First-principles data

DFT (r2SCAN) gives Zr6Si2P (P-62m, No. 189) an energy above the ground-state hull of 17 meV atom⁻¹, a crystal binding energy relative to isolated atoms of 6.14 eV/atom, an electronic DOS g(EF) of 0.26 per eV per atom, a Sommerfeld parameter γ from the bare DOS at EF of 5.49 mJ/(mol K²) and a ρ of 6.04 g/cm³.
DFT (r2SCAN) gives Zr4RuRh (P4/mmm, No. 123) an energy above the ground-state hull of 18 meV atom⁻¹, a crystal binding energy relative to isolated atoms of 6.27 eV/atom, an electronic DOS g(EF) of 0.72 per eV per atom, a Sommerfeld parameter γ from the bare DOS at EF of 10.20 mJ/(mol K²) and a ρ of 8.22 g/cm³.
r2SCAN+rVV10 predicts that Sr5CaS6 (C2/m, No. 12) has a vib. entropy (50 K) of 32 J/(mol K), a vib. entropy (100 K) of 124 J/(mol K), a vib. entropy (200 K) of 282 J/(mol K), a vib. entropy (298 K) of 391 J/(mol K), a vib. entropy (600 K) of 594 J/(mol K) and a vib. entropy (1000 K) of 745 J/(mol K).
r2SCAN+rVV10 predicts that Ba2ZnAs2 (Ibam, No. 72) has a vib. entropy (50 K) of 34.5 J/(mol K), a vib. entropy (100 K) of 90.5 J/(mol K), a vib. entropy (200 K) of 167.0 J/(mol K), a vib. entropy (298 K) of 214.5 J/(mol K), a vib. entropy (600 K) of 300.5 J/(mol K) and a vib. entropy (1000 K) of 364.0 J/(mol K).
DFT (r2SCAN) gives LaTa6Sn6 (P6/mmm, No. 191) an energy above the ground-state hull of 0.0 meV atom⁻¹, a crystal binding energy relative to isolated atoms of 5.71 eV/atom, an electronic DOS g(EF) of 0.20 per eV per atom, a Sommerfeld parameter γ from the bare DOS at EF of 6.0 mJ/(mol K²), a ρ of 11.52 g/cm³ and a ΔHf (incl. SOC) of -0.242 eV/atom.
r2SCAN+rVV10 gives Cs3PaU2Se6 (C2/m) an energy above the ground-state hull of 0.0 meV atom⁻¹, a crystal binding energy relative to isolated atoms of 4.72 eV/atom, an electronic DOS g(EF) of 0.45 per eV per atom, a Sommerfeld parameter γ from the bare DOS at EF of 12.7 mJ/(mol K²), a ρ of 6.62 g/cm³ and a ΔHf (incl. SOC) of -1.589 eV/atom.
PBEsol+DMFT gives a two-dimensional (2D) nanosheet of Ti2CF2 MXene (1L) a γ of 6.340 mJ/(mol K²).
DFT (r2SCAN) gives ZrIrPdCu (Pmmm, No. 47) an energy above the ground-state hull of 43 meV atom⁻¹, a crystal binding energy relative to isolated atoms of 5.82 eV/atom, an electronic DOS g(EF) of 0.19 per eV per atom, a Sommerfeld parameter γ from the bare DOS at EF of 1.84 mJ/(mol K²), a ρ of 12.37 g/cm³ and a ΔHf (incl. SOC) of -0.609 eV/atom.
DFT (r2SCAN) predicts that NaYCu2P2 (P-3m1) has an energy above the ground-state hull of 0.0 meV atom⁻¹, a crystal binding energy relative to isolated atoms of 4.15 eV/atom, an electronic DOS g(EF) of 0.12 per eV per atom, a Sommerfeld parameter γ from the bare DOS at EF of 1.68 mJ/(mol K²) and a ρ of 4.65 g/cm³.
DFT (r2SCAN) predicts that La2NiPdSb2 (P-6m2, No. 187) has an energy above the ground-state hull of 46 meV atom⁻¹, a crystal binding energy relative to isolated atoms of 4.72 eV/atom, an electronic DOS g(EF) of 0.26 per eV per atom, a Sommerfeld parameter γ from the bare DOS at EF of 3.66 mJ/(mol K²), a ρ of 7.67 g/cm³ and a ΔHf (incl. SOC) of -1.099 eV/atom.
DFT (r2SCAN) predicts that Sc5Ni2As (I4/mcm, No. 140) has an energy above the ground-state hull of 16 meV atom⁻¹, a crystal binding energy relative to isolated atoms of 4.68 eV/atom, an electronic DOS g(EF) of 0.53 per eV per atom, a Sommerfeld parameter γ from the bare DOS at EF of 10.00 mJ/(mol K²) and a ρ of 4.66 g/cm³.
DFT (r2SCAN) predicts that Y5Al4 (P21/c) has an energy above the ground-state hull of 44 meV atom⁻¹, a crystal binding energy relative to isolated atoms of 4.28 eV/atom, an electronic DOS g(EF) of 0.76 per eV per atom, a Sommerfeld parameter γ from the bare DOS at EF of 16.11 mJ/(mol K²) and a ρ of 3.84 g/cm³.
DFT (r2SCAN) gives La6InSn2 (P-62m, No. 189) an energy above the ground-state hull of 0.0 meV atom⁻¹, a crystal binding energy relative to isolated atoms of 4.28 eV/atom, an electronic DOS g(EF) of 0.73 per eV per atom, a Sommerfeld parameter γ from the bare DOS at EF of 15.48 mJ/(mol K²), a ρ of 6.27 g/cm³ and a ΔHf (incl. SOC) of -0.670 eV/atom.
PBEsol+DMFT gives NbGa (I41/amd, No. 141) a γ of 1.318 mJ/(mol K²).
PET-OMAD-S (machine-learned potential) gives ordered Sn0.5Si0.5O2 (Cmmm, No. 65) a min. optical phonon freq. at Γ (imag. as negative) of 141.8 cm^-1, a direction-averaged CLTE at 300 K of 4.463 ppm/K, a heat-capacity-weighted average of the mode Grüneisen parameters at 300 K of 1.107, a CP(T = 300 K) of 51.33 J/(mol K) and a standard entropy at 298.15 K of 42.66 J/(mol K).
r2SCAN+rVV10 gives amorphous In21.8Sn12.4Ga3.4O62.5 (remark: a learned potential made the glass) a lattice vibrational entropy at 300 K of 2.55 k_B per atom and an E_ZPE of 64.1 meV atom⁻¹.
DFT (r2SCAN) predicts that BaAg3Ga2 (P6/mmm, No. 191) has an energy above the ground-state hull of 89 meV atom⁻¹, a crystal binding energy relative to isolated atoms of 2.93 eV/atom, an electronic DOS g(EF) of 0.63 per eV per atom, a Sommerfeld parameter γ from the bare DOS at EF of 8.94 mJ/(mol K²) and a ρ of 7.53 g/cm³.
DFT (r2SCAN) gives Sm(HCO2)3 (R3m, No. 160) a vib. entropy (50 K) of 13 J/(mol K), a vib. entropy (100 K) of 53 J/(mol K), a vib. entropy (200 K) of 136 J/(mol K), a vib. entropy (298 K) of 202 J/(mol K), a vib. entropy (600 K) of 343 J/(mol K) and a vib. entropy (1000 K) of 473 J/(mol K).
DFT (r2SCAN) predicts that Sc2GeSb (Cmcm, No. 63) has an energy above the ground-state hull of 63 meV atom⁻¹, a crystal binding energy relative to isolated atoms of 4.56 eV/atom, an electronic DOS g(EF) of 0.33 per eV per atom, a Sommerfeld parameter γ from the bare DOS at EF of 3.12 mJ/(mol K²), a ρ of 5.30 g/cm³ and a ΔHf (incl. SOC) of -0.946 eV/atom.
r2SCAN+rVV10 predicts that amorphous GaGeAsSe (atomic ratio Ga:Ge:As:Se = 23:21:23:33) (remark: a learned potential made the glass) has a lattice vibrational entropy at 300 K of 4.49 k_B per atom and an E_ZPE of 28.8 meV atom⁻¹.
PBEsol+DMFT gives MnAl3 (P42/mnm, No. 136) (-0.8% equibiaxial strain in (001)) a γ of 17.968 mJ/(mol K²).
PBEsol+DMFT predicts that Mn3Co (P63/mmc, No. 194) has a γ of 19.756 mJ/(mol K²).
DFT (r2SCAN) predicts that ordered Ba0.75Sr0.25Zn (P4/mmm, No. 123) has an energy above the ground-state hull of 38 meV atom⁻¹, a crystal binding energy relative to isolated atoms of 1.88 eV/atom, an electronic DOS g(EF) of 0.70 per eV per atom, a Sommerfeld parameter γ from the bare DOS at EF of 3.32 mJ/(mol K²) and a ρ of 4.84 g/cm³.
DFT (r2SCAN) predicts that MgGeP2 (I-42d, No. 122) has a direction-averaged CLTE at 300 K of 4.075 ppm/K, a heat-capacity-weighted average of the mode Grüneisen parameters at 300 K of 0.536, a CP(T = 300 K) of 86.76 J/(mol K) and a standard entropy at 298.15 K of 100.52 J/(mol K).